Calculated properties

We ran DFT-LDA on InS3Sc6Tl2 in #12 (remark: doubtful: it includes the strain energy of another functional's geometry) and found that its heat of formation is -1.30 eV atom⁻¹.
When Pd3Pt3Rh2 in #71 is calculated with r²SCAN, the bare plasma frequency ωpl is 6.05 eV, the rms electron group velocity at EF is 4.53 ×10⁵ m/s, the resistivity–mean free path product (ρλ) is 7.22 ×10⁻¹⁶ Ω m², the min. plasma freq. is 5.52 eV, the maximum plasma frequency is 6.36 eV and the product of bulk resistivity and mean free path (ρ0λ) along the optimal axis is 6.38 ×10⁻¹⁶ Ω m².
When Au2Ba5O8 in #139 (600 K) is calculated with r²SCAN, the wavenumber below which modes carry 50% of the heat in a polycrystal with 100 nm grains is 65 cm⁻¹ and the wavenumber below which modes carry 90% of the heat in a polycrystal with 100 nm grains is 376 cm⁻¹.
When L21 AlCo2Nb (shear strain of +4.5% between the [001] and [110] directions) is calculated with PET-OMat-S (machine-learned potential), the minimum optical phonon frequency ω_min at the Γ point (imaginary modes negative) is 188.7 cm⁻¹.
We ran r²SCAN on CaGa2S4 in Cccm and found that its position of the strongest infrared absorption band is 283 cm⁻¹, its integrated molar absorption coefficient of the strongest IR band is 745 km/mol, its combined IR intensity of all vibrational modes is 2549 km/mol and its highest LO frequency of the IR-active modes is 391 cm⁻¹.
When Au2Nb in #71 is calculated with PBEsol+DMFT, the maximum long-time d-shell magnetic moment in the paramagnetic phase is 0.151 μB, the maximum instantaneous local moment of a d shell is 1.770 μB and the quasiparticle mass renormalization is 1.130.
When PbNiO3 in Pm-3m is calculated with AM05+U, the D(E) averaged from about 0.2 eV below to about 0.2 eV above EF is 0.548 states/eV per atom.
We ran r2SCAN+SOC on Co5PdS8 in #216 and found that its orbital moment per Pd atom (M ∥ a) is 0.023 μB.
When C8H24Cl2N2O in C2/c is calculated with r2SCAN+rVV10, the single-crystal elastic constant C11 is 20.2 GPa, the single-crystal elastic constant C12 is 6.9 GPa, the single-crystal elastic constant C13 is 14.1 GPa, the single-crystal elastic constant C22 is 29.7 GPa, the single-crystal elastic constant C23 is 12.9 GPa and the single-crystal elastic constant C33 is 25.0 GPa.
When Cd7Cu in #69 is calculated with GGA-PBEsol, the D(E) averaged from about 0.2 eV below to about 0.2 eV above EF is 0.327 states/eV per atom.
We ran r²SCAN on Ge4Ir3Pt in #6 and found that its number of electrons in occupied 4p states per Ge atom is 2.7 and its occupied Ge 4p band centre relative to EF is -4.24 eV.
When HfN6U3Zr2 in #12 is calculated with r²SCAN, the volume is 13.3 Å³ per atom.